{"formula": "La2Pd2O5", "sg": "P42/m", "measured": "density 7.555 g/cm³ (powder, X-ray)", "xc": "r²SCAN", "ρ_calc [g/cc]": 7.48, "energy relative to competing phases [meV per atom]": -60, "cohesion energy [eV per atom]": 5.76}
{"formula": "Ti4Al2CN", "sg": "P-3m1", "xc": "PET-MAD-S 1.6 (machine-learned potential)", "volume [A^3/atom]": 13.5}
{"formula": "AlBP2", "sg": "P-4m2", "xc": "PBE", "min. optical phonon freq. at Γ (imag. as negative) [cm-1]": 190.6}
{"formula": "hexagonal SrYbGa4", "sg": "P6/mmm, #191", "xc": "r²SCAN", "ρ_calc [g/cc]": 6.36, "energy relative to competing phases [meV per atom]": 28, "cohesion energy [eV per atom]": 3.14, "Fermi-level density of states [per eV per atom]": 1.01}
{"formula": "V2O3F3", "sg": "P1", "xc": "r²SCAN+U", "ρ_calc [g/cc]": 2.72, "energy relative to competing phases [meV per atom]": 17}
{"formula": "orthorhombic bismuth tungstate (Bi2WO6)", "sg": "Pca21, #29", "xc": "G0W0@r²SCAN (with r²SCAN's spin-orbit coupling added)", "calculated lowest direct energy gap at the G0W0 level including spin–orbit interaction [eV]": 3.67, "calculated minimum direct gap minus fundamental gap from G0W0 with spin-orbit coupling [eV]": 0.01}
{"formula": "rhombohedral Pb3ScCl9", "sg": "R-3, #148", "xc": "r²SCAN", "calculated band gap [eV]": 4.01}
{"formula": "hexagonal GdPtGe", "sg": "P-6m2, #187", "xc": "r²SCAN", "remark": "the magnetic order is undecided", "net magnetic moment μ [μ_B/atom]": 2.41}